tetragonal Sr₂CoMoO₆ by DFT-LDA (remark: not the ground state) → density of states within about 0.4 eV of the Fermi level 0.364 states/eV per atom, spin polarisation near the Fermi level -67.57 %, largest spin moment on one atom 2.556 μB
epsilon-TiO, Ir_Ti defect (6-fold site), 1 in every 18 substituted by r2SCAN+SOC → density of states within about 0.4 eV of the Fermi level 0.187 states/eV per atom
C₄N₅S₃ (space group P1̄, #2), ε_biax = +2% in the (100) plane by rVV10 → density of states within about 0.4 eV of the Fermi level 0.182 states/eV per atom, energy relative to the unstrained cell 0.967 meV/atom, mean in-plane stress, positive in tension 0.606 GPa
D022 NbAl3 (space group I4/mmm), As substituting for Nb, 1 in 9 by r²SCAN → density of states within about 0.4 eV of the Fermi level 0.203 states/eV per atom
V12NiSi3 (space group Pmmm) by HSE → density of states within about 0.4 eV of the Fermi level 0.790 states/eV per atom
Zr3Ta5C8 (space group Cm) by HSE03 → density of states within about 0.4 eV of the Fermi level 0.235 states/eV per atom
PtNi₂CuAl₄ (space group Pmmm, #47), neutral Cu_Ni defect (site 2 of 2), 32-atom host supercell by HSE → density of states within about 0.4 eV of the Fermi level 0.231 states/eV per atom
ScTiRu₆B (space group F4̄3m, #216) by SOGGA → density of states within about 0.4 eV of the Fermi level 1.188 states/eV per atom, energy of mixing from Sc2Ru6B and Ti2Ru6B in the Fm-3m structure 8.177 meV/atom
MoP₂ (space group Cmc2₁, #36), Br_P defect (4-fold site), 1 in every 24 substituted by r²SCAN → density of states within about 0.4 eV of the Fermi level 0.202 states/eV per atom
Ca3TlN (space group Pm-3m), Cd substituting for Ca, 1 in 24 by optB88-vdW (remark: doubtful) → density of states within about 0.4 eV of the Fermi level 0.669 states/eV per atom
Cd₃Se₂Te (space group P2/m, #10) by LAK → density of states within about 0.4 eV of the Fermi level 0.175 states/eV per atom
Nb₅VCN₅ (space group P3m1, #156) by WC → density of states within about 0.4 eV of the Fermi level 0.324 states/eV per atom